First-principles data

Crystal  Symmetry  Functional  Result
Ti$_{3}$Nb$_{2}$Ge$_{3}$  P6$_{3}$/mcm, #193  r2SCAN+rVV10  unit cell volume 266.1 Å³; number of atoms in the cell 16
TaNbWRu$_{3}$  P4mm, #99  PET-MAD-S 1.6 (machine-learned potential)  unit cell volume 93.00 Å³; number of atoms in the cell 6
Ga5AlAs6  P3m1  GFN1-xTB (tight binding)  unit cell volume 283.6 Å³; number of atoms in the cell 12; volume per atom 23.63 Å³
Cd₂AsBr  P3m1, trigonal  PBE  unit cell volume 131.6 Å³; number of atoms in the cell 4; volume per atom 32.90 Å³